First-principles data

Bi2ErO4I [P4/mmm, no. 123] by r²SCAN => unit cell volume 146.2 Å³, number of atoms in the cell 8, volume per atom 18.27 Å³
AgLiK2Se2 [P-4m2, no. 115] by vdW-DF2 => unit cell volume (6 atoms) 165.6 Å³
AlCuRh2 [P4/mmm, no. 123] by r²SCAN => unit cell volume (4 atoms) 51.69 Å³
AgPdRhHf [Pmmm, no. 47] by r²SCAN => volume of the conventional unit cell (Z = 1) 64.02 Å³
CuIr2Zr [P4/mmm, no. 123] by r²SCAN => conventional cell volume 60.33 Å³, number of formula units Z 1
Zr3HfO8 [P-4m2, no. 115] by GGA-PBE => unit-cell volume 138.1 Å³, number of formula units Z 1
HgAg2SiSe2S2 [C2, no. 5] by r²SCAN => cell volume V 381.9 Å³, number of formula units Z 2
WNb2TaSe8 [Imm2, no. 44] by vdW-DF-cx => conventional cell volume (Z = 2) 497.5 Å³
Nb2SiC [P4/mmm, no. 123] by GGA-PBE => unit cell volume (4 atoms) 56.70 Å³
CuYTe2 [P-3m1, no. 164] by r²SCAN => cell volume (4 atoms) 104.5 Å³
ScLuLa2O6 [P2_1/c, no. 14] by GGA-PBEsol => unit-cell volume 274.3 Å³, number of formula units Z 2
BaGaBO3F2 [P6_3/m, no. 176] by r²SCAN+rVV10 => unit cell volume (16 atoms) 194.9 Å³, volume per atom 12.18 Å³
ZrTiO4 (zirconium titanate) [I4_1md, no. 109] by rigid-ion Morse (force field) => cell volume (24 atoms) 280.8 Å³
Lu6FePb2 [P-62m] by r²SCAN => conventional cell volume 233.5 Å³, number of atoms in the cell 9, volume per atom 25.94 Å³
CuKO [Cmcm, no. 63] by HSE12s => cell volume 261.7 Å³, number of formula units Z 4, volume per atom 21.81 Å³
SnPd2Ba2 [Immm, no. 71] by r²SCAN => unit cell volume 281.5 Å³, number of atoms in the cell 10
CsKV2N4 [F-43m] by SevenNet-0 (machine-learned potential) => volume of the unit cell 580.5 Å³, number of formula units Z 4
BeSe (beryllium selenide) [P4_2/mnm, no. 136] by GGA-PBEsol => unit-cell volume 141.5 Å³, number of atoms in the cell 8
Li5PO [P4/mmm, no. 123] by MACE-MPA-0 (machine-learned potential) => unit-cell volume (Z = 1) 78.68 Å³
sulvanite-type copper vanadium telluride by GGA-PBEsol => unit-cell volume 195.4 Å³, number of atoms in the cell 8, volume per atom 24.43 Å³
ZrPt2Si2 [I4/mmm] by PET-OMAD-S (machine-learned potential) => volume of the unit cell 157.1 Å³, number of atoms in the cell 10
In2Ge2Te5 [Imm2, no. 44] by r²SCAN+rVV10 => cell volume 584.8 Å³, number of atoms in the cell 18
Zn6HgSe7 [R3m, no. 160] by r²SCAN => unit cell volume (hexagonal axes) 991.9 Å³, number of atoms in the cell 42
Al3Ga5N7Sb [P3m1, no. 156] by GGA-PBEsol => volume of the unit cell (16 atoms) 205.3 Å³
Ni3Ag3Co2 [Amm2, no. 38] by EAM (force field) => unit cell volume (Z = 2) 218.1 Å³
PtSn2WS8 [P2/m, no. 10] by rev-vdW-DF2 => volume of the unit cell 249.8 Å³, number of atoms in the cell 12
Ba3Mn7O10 [Cmcm] by r²SCAN+U => unit cell volume (80 atoms) 1124 Å³, volume per atom 14.05 Å³
Ga3Te4 [Fd-3m, no. 227] by r²SCAN => volume of the conventional unit cell (Z = 8) 1615 Å³, volume per atom 28.84 Å³
BiInTi6 [Amm2, no. 38] by r²SCAN => unit cell volume 296.3 Å³, number of formula units Z 2
Zr2SSe3 [Cm, no. 8] by r²SCAN+D3(BJ) => volume of the conventional unit cell 241.1 Å³, number of formula units Z 2
Pt2TaMg [P4/mmm, no. 123] by DFT-LDA => cell volume (Z = 1) 61.46 Å³, volume per atom 15.37 Å³
C6H6AgNO4 [P2_1/c, no. 14] by r²SCAN+rVV10 => conventional cell volume (Z = 4) 679.0 Å³